Simulation summary

| Compound | Symmetry | Theory | Result |
|---|---|---|---|
| cubic nickel(II) oxide | - | LDA | volume of the unit cell (Z = 4) 66.96 Å³; volume per atom 8.370 Å³ |
| La2PSb | #123 | r²SCAN | volume of the unit cell 126.9 Å³; number of formula units Z 1 |
| VNiZn | Imm2 | GGA-PBEsol | volume of the unit cell 72.08 Å³; number of formula units Z 2 |
| CuIn2Se3Cl | Cm | r²SCAN | volume of the unit cell 386.9 Å³; number of formula units Z 2 |
| Sc4Si3 | #217 | r²SCAN | volume of the unit cell (14 atoms) 272.6 Å³; volume per atom 19.47 Å³ |
| ordered CsPbI1.5Br1.5 | #26 | r²SCAN | volume of the unit cell (20 atoms) 858.0 Å³ |
| Al4W5 | #139 | HISS | volume of the unit cell (18 atoms) 276.3 Å³ |
| BaAlGeN3 | Pmc21 | HSE06 | volume of the unit cell (24 atoms) 326.9 Å³ |
| K3Mg2PaSe6 | C2/m | r2SCAN+rVV10 | volume of the unit cell 643.9 Å³; number of atoms in the cell 24; volume per atom 26.83 Å³ |
| FeCo6Si3 | #11 | r²SCAN | volume of the unit cell (Z = 2) 213.8 Å³ |
| Au2Zn2Al | Cmc21 | PET-OMat-S (machine-learned potential) | volume of the unit cell 337.3 Å³; number of formula units Z 4; volume per atom 16.87 Å³ |
| Sc6ON2 | #12 | r²SCAN | volume of the unit cell 283.9 Å³; number of atoms in the cell 18; volume per atom 15.77 Å³ |